First-principles data

Hf3Ni2PtAl3 in P-62m by r2SCAN -> magnetization M 0.0 μ_B/atom
Lu7Ni2 in C2/c by PBE -> magnetization M 0.0 μ_B/atom